Simulation summary

| compound | space group | theory | remark | formation energy [eV per atom] | experimental value |
|---|---|---|---|---|---|
| Na₂RuSbO₆ | R3̄ | r²SCAN | - | -1.60 | - |
| Rb₂O₆IBr | R3m | rSCAN | doubtful: it includes the strain energy of another functional's geometry | -0.91 | - |
| K2LaBiTe4 | R-3m | HSE06+D3 | - | -1.19 | - |
| Zr(SO4)2 | P-3m1 | r2SCAN+D4 | - | -2.07 | Zr(SO4)2 (Pnma): formation enthalpy -2217.1 kJ/mol (298 K) |
| A15 Nb₃Ge | - | r²SCAN | - | -0.33 | - |
| Mn₃Fe₂B₂ | Amm2 | GGA-PBE | - | -0.22 | - |
| H₃₀Si₁₄C₆O₂₅ | P321 | r2SCAN+rVV10 | - | -1.61 | - |
| LiVSe₂ | P6₃/mmc | r²SCAN | - | -1.11 | - |